First-principles data

Calculations on tetragonal In2 N4 Sc1 Y1 in P4/mmm, #123 with DFT (PBEsol) yield an incompressibility of 178 GPa.
Calculations on tetragonal Cu7 Si2 Zn1 in I4/mmm, #139 with r2SCAN meta-GGA yield a n(Cu 3d) per atom summed over filled states of 9.7, a Cu 3d-band center vs. E_F (occupied states) of -3.47 eV, a n(Zn 3d) per atom summed over filled states of 10, a Zn 3d-band center vs. E_F (occupied states) of -7.64 eV, a n(Si 3p) per atom summed over filled states of 3.6 and a Si 3p-band center vs. E_F (occupied states) of -3.92 eV.
With r2SCAN meta-GGA, we obtain for monoclinic Mo1 N2 O1 Sr1 in P2₁/c, #14 a VB1–VB2 splitting of 0.01 eV.
Calculations on Co-Fe-B-Si-Nb amorphous alloy (36 at.% Fe, 19.2 at.% B, 4.8 at.% Si and 4 at.% Nb, balance Co) with r2SCAN meta-GGA (remark: a learned potential made the glass) yield a harmonic vibrational heat capacity per unit mass at 100 K of 0.227 J/(g K), a harmonic vibrational heat capacity per unit mass at 150 K of 0.323 J/(g K), a harmonic vibrational heat capacity per unit mass at 200 K of 0.382 J/(g K), a harmonic vibrational heat capacity per unit mass at 250 K of 0.419 J/(g K), a harmonic vibrational heat capacity per unit mass at 300 K of 0.444 J/(g K) and a harmonic vibrational heat capacity per unit mass at 400 K of 0.472 J/(g K).
Calculations on a pair made of a Sr substitutional on La and a Sr substitutional on La in hexagonal lanthana in P3̄m1, #164 with HSE06 hybrid DFT yield a metastable double acceptor level (-/2-) above E_v of 0.75 eV and a metastable double acceptor level (-/2-) below E_c of 4.56 eV.
With r2SCAN meta-GGA, we obtain for orthorhombic Rh3 V1 in Pmmn, #59 an imaginary part of the interband dielectric function at 0.5 eV of 84, an imaginary part of the interband dielectric function at 0.75 eV of 69, an imaginary part of the interband dielectric function at 1 eV of 65, an imaginary part of the interband dielectric function at 1.25 eV of 65, an imaginary part of the interband dielectric function at 1.5 eV of 60 and an imaginary part of the interband dielectric function at 2 eV of 61.
Calculations on a (001)-oriented surface of monoclinic C2 Cr3 Mo2 in C2/m, #12 (outermost layer half a plane of Cr, subsurface Mo) with r2SCAN meta-GGA yield a work function of 4.4 eV.
Calculations on C12H21NO2 in P-1 with r2SCAN+rVV10 yield a n(N 2p) per atom summed over filled states of 3.2 and an occupied N 2p band center relative to the valence band maximum of -4.30 eV.